Crystal & Symmetry & Functional & Electronic density of states at the Fermi level N(EF) [per eV per atom] \\
\hline
Ag4In3Sn & Pmm2 & DFT-r2SCAN & 0.29 \\
Y5Ag4Zn & P4/mmm & DFT-r2SCAN & 0.60 \\
Au3 Sc1 & Pmmn & DFT-r2SCAN & 0.38 \\
As1 Ni5 Sn1 & P4/mmm & DFT-r2SCAN & 0.70 \\